Computed values

Compound  Space group  Functional  Partial DOS of Fe 3d states at EF per eV and Fe atom  Partial DOS of Sn 5s states at EF per eV and Sn atom  Partial DOS of Sn 5p states at EF per eV and Sn atom
Fe3Sn  Pmmn  r²SCAN  0.47  0.050  0.30